Computed values

- rhombohedral SbNiF6 (space group No. 148): WC (remark: doubtful: it relaxed to a cell whose proportions differ from the given one's by over 8%) unit cell volume (hexagonal axes, 24 atoms) 381.6 Å³
- Zn3Be2O5 (space group Pna21): r2SCAN meta-GGA unit cell volume (Z = 4) 380.8 Å³
- cubic Mn4Ru8Sb3As (space group No. 221): MACE-MPA-0 (machine-learned potential) unit cell volume 236.4 Å³, number of atoms in the cell 16
- orthorhombic BaRhBi2 (space group No. 63): r2SCAN+rVV10 unit cell volume 472.8 Å³, number of formula units Z 4, volume per atom 29.55 Å³
- trigonal ZrMo2O8 (space group No. 164): vdW-DF-cx+U unit cell volume 179.2 Å³, number of atoms in the cell 11
- orthorhombic ScGeTe4 (space group No. 36): r2SCAN+rVV10 unit cell volume 715.3 Å³, number of atoms in the cell 24, volume per atom 29.80 Å³
- rhombohedral K3B6O10Br (space group No. 160): AM05 unit cell volume (hexagonal axes, Z = 3) 803.4 Å³
- tetragonal Ta3W2Co (space group No. 123): SevenNet-l3i5 (machine-learned potential) unit cell volume 96.81 Å³, number of atoms in the cell 6, volume per atom 16.14 Å³
- tetragonal BaLuMn2O6 (space group No. 123): OFR2 unit cell volume (Z = 1) 112.0 Å³, volume per atom 11.20 Å³
- tetragonal HfNiGa (space group No. 107): r2SCAN meta-GGA unit cell volume 90.94 Å³, number of atoms in the cell 6
- tetragonal Cs2SnBr2Cl4 (space group No. 139): r2SCAN+rVV10 unit cell volume (18 atoms) 572.0 Å³
- orthorhombic In3Al2As2Sb3 (space group No. 44): MACE-MPA-0 (machine-learned potential) unit cell volume 613.3 Å³, number of atoms in the cell 20